DFT results

At the PW91 level, cubic Zn2CuY (Fm-3m) shows a unit cell volume (Z = 4) of 266.1 Å³ and a volume per atom of 16.63 Å³.
According to PET-OMat-S (machine-learned potential), rhombohedral thallium bismuth telluride (TlBiTe2) (R3m) has a conventional cell volume (hexagonal axes, 12 atoms) of 441.9 Å³.
At the r2SCAN+rVV10 level, rhombohedral MnSnO6H6 (R-3) shows a cell volume (hexagonal axes, 168 atoms) of 1441 Å³ and a volume per atom of 8.580 Å³.
According to PET-MAD-S 1.6+D3(BJ) (machine-learned potential), hexagonal cadmium telluride has a conventional cell volume (4 atoms) of 138.2 Å³.